Simulation summary

| Formula | Space group | Case | Method | Result | lab value |
|---|---|---|---|---|---|
| zinc-blende AlN | - | temperature: 300 | DFT-HSE06 | lattice thermal conductivity in its best direction at 300 K by the Boltzmann equation in HSE06 313.58 W/(m K); mean lattice thermal conductivity with one isotope of each element at 300 K by the Boltzmann equation in HSE06 313.91 W/(m K); share of the heat-carrying phonons' scattering that is by four-phonon collisions at 300 K by the Boltzmann equation in HSE06 2.0 %; free path beyond which half of the heat is carried at 300 K by the Boltzmann equation in HSE06 168.1 nm; lattice thermal conductivity along a at 300 K by the Boltzmann equation in HSE06 313.58 W/(m K); lattice thermal conductivity along b at 300 K by the Boltzmann equation in HSE06 313.58 W/(m K) | AlN (P63mc): thermal conductivity 170 W/(m K) (packaging ceramic) |
| delafossite CuAlO2 | R-3m | - | DFT-HSE06 | lattice thermal conductivity in its best direction at 300 K by the Boltzmann equation in HSE06 77.10 W/(m K) | - |
| CaLaMgTaO6 | Pc | temperature: 300 | DFT-HSE06 | lattice thermal conductivity in its best direction at 300 K by the Boltzmann equation in HSE06 3.50 W/(m K); mean lattice thermal conductivity with one isotope of each element at 300 K by the Boltzmann equation in HSE06 3.22 W/(m K); share of the heat-carrying phonons' scattering that is by four-phonon collisions at 300 K by the Boltzmann equation in HSE06 6.0 %; free path beyond which half of the heat is carried at 300 K by the Boltzmann equation in HSE06 41.9 nm; lattice thermal conductivity along a at 300 K by the Boltzmann equation in HSE06 3.40 W/(m K); lattice thermal conductivity along b at 300 K by the Boltzmann equation in HSE06 2.88 W/(m K) | - |
| Li2ZrN2 | P-3m1 | - | DFT-HSE06 | lattice thermal conductivity in its best direction at 300 K by the Boltzmann equation in HSE06 16.95 W/(m K) | - |
| ZnSnN2 | P-4m2 | temperature: 300 | DFT-HSE06 | lattice thermal conductivity in its best direction at 300 K by the Boltzmann equation in HSE06 65.64 W/(m K); mean lattice thermal conductivity with one isotope of each element at 300 K by the Boltzmann equation in HSE06 73.52 W/(m K); share of the heat-carrying phonons' scattering that is by four-phonon collisions at 300 K by the Boltzmann equation in HSE06 4.9 %; free path beyond which half of the heat is carried at 300 K by the Boltzmann equation in HSE06 144.3 nm; lattice thermal conductivity along a at 300 K by the Boltzmann equation in HSE06 65.64 W/(m K); lattice thermal conductivity along b at 300 K by the Boltzmann equation in HSE06 65.64 W/(m K) | - |
| Ba4ZrO6 | R-3c | - | DFT-HSE06 | lattice thermal conductivity in its best direction at 300 K by the Boltzmann equation in HSE06 2.38 W/(m K) | - |
| chalcopyrite BeSiAs2 | - | temperature: 300 | DFT-HSE06 | lattice thermal conductivity in its best direction at 300 K by the Boltzmann equation in HSE06 140.33 W/(m K); mean lattice thermal conductivity with one isotope of each element at 300 K by the Boltzmann equation in HSE06 140.02 W/(m K); share of the heat-carrying phonons' scattering that is by four-phonon collisions at 300 K by the Boltzmann equation in HSE06 14.4 %; free path beyond which half of the heat is carried at 300 K by the Boltzmann equation in HSE06 434.1 nm; lattice thermal conductivity along a at 300 K by the Boltzmann equation in HSE06 137.73 W/(m K); lattice thermal conductivity along b at 300 K by the Boltzmann equation in HSE06 137.73 W/(m K) | - |
| NaTa3Ir3CuSnGeSb2 | R3m | - | DFT-HSE06 | lattice thermal conductivity in its best direction at 300 K by the Boltzmann equation in HSE06 10.50 W/(m K) | - |
| BeAl2Te4 | I-4 | temperature: 300 | DFT-HSE06 | lattice thermal conductivity in its best direction at 300 K by the Boltzmann equation in HSE06 9.55 W/(m K); mean lattice thermal conductivity with one isotope of each element at 300 K by the Boltzmann equation in HSE06 10.29 W/(m K); share of the heat-carrying phonons' scattering that is by four-phonon collisions at 300 K by the Boltzmann equation in HSE06 8.7 %; free path beyond which half of the heat is carried at 300 K by the Boltzmann equation in HSE06 86.7 nm; lattice thermal conductivity along a at 300 K by the Boltzmann equation in HSE06 9.55 W/(m K); lattice thermal conductivity along b at 300 K by the Boltzmann equation in HSE06 9.55 W/(m K) | - |
| Ag2ZnSiO4 | Pc | temperature: 300 | DFT-HSE06 | lattice thermal conductivity in its best direction at 300 K by the Boltzmann equation in HSE06 1.10 W/(m K); mean lattice thermal conductivity with one isotope of each element at 300 K by the Boltzmann equation in HSE06 1.01 W/(m K); share of the heat-carrying phonons' scattering that is by four-phonon collisions at 300 K by the Boltzmann equation in HSE06 29.0 %; free path beyond which half of the heat is carried at 300 K by the Boltzmann equation in HSE06 15.3 nm; lattice thermal conductivity along a at 300 K by the Boltzmann equation in HSE06 1.06 W/(m K); lattice thermal conductivity along b at 300 K by the Boltzmann equation in HSE06 0.93 W/(m K) | - |
| K2SrCdSb2 | Pmc21 | - | DFT-HSE06 | lattice thermal conductivity in its best direction at 300 K by the Boltzmann equation in HSE06 1.09 W/(m K) | - |